Bi$_2$Se$_5$Sn$_2$ [P$\bar{3}$m1, no. 164], holes
functional: HSE06 with spin–orbit coupling
maximum PF/τ at 300 K: 28 ×10¹⁰ W/(m K² s)
maximum PF/τ at 600 K: 56 ×10¹⁰ W/(m K² s)
maximum PF/τ at 900 K: 63 ×10¹⁰ W/(m K² s)

Au$_6$In$_5$ [C2/m, no. 12], -1.5% uniaxial strain along [100]
functional: DFT-r2SCAN
atomic volume: 21 Å³ per atom

cobaltite (AsCoS), at 300 K
functional: DFT-r2SCAN
frequency below which phonons contribute 50% of κ$_L$ in 100 nm grains: 128 1/cm
frequency below which phonons contribute 90% of κ$_L$ in 100 nm grains: 246 1/cm

Al$_2$B$_2$Co$_5$Zn [P4/mbm, no. 127]
functional: DFT-r2SCAN
orbital-resolved DOS at E$_F$ for Co 3d (eV⁻¹ per Co atom): 0.39
orbital-resolved DOS at E$_F$ for Zn 3d (eV⁻¹ per Zn atom): 0.018
orbital-resolved DOS at E$_F$ for Al 3p (eV⁻¹ per Al atom): 0.089
orbital-resolved DOS at E$_F$ for B 2p (eV⁻¹ per B atom): 0.12

PdPtZr$_6$ [I4/mmm, no. 139]
functional: DFT-r2SCAN
reflectance at 450 nm: 55 %
reflectance at 550 nm: 63 %
reflectance at 633 nm: 66 %
reflectance at 650 nm: 67 %

In$_5$N$_2$P$_3$ [R3m, no. 160]
functional: DFT-PBEsol
lowest zone-center optical phonon frequency (negative if imaginary): 35.89 1/cm

kesterite Ag$_2$S$_4$SnZn
functional: DFT-r2SCAN
orientationally averaged static dielectric constant ε(0): 9.7
mean energy ⟨ħω⟩ of the polar phonon modes: 33 meV
average phonon energy ⟨ħω⟩: 22 meV

I$_4$KOTa [C2, no. 5]
functional: r²SCAN+rVV10
atomic volume: 32 Å³ per atom